| Formula | Space group | Functional | Magnetization M [μB per atom] |
|---|---|---|---|
| KBe2Sb2 | I4/mmm | r2SCAN | 0.00 |
| Li2O2 | P21/c | r2SCAN | 0.00 |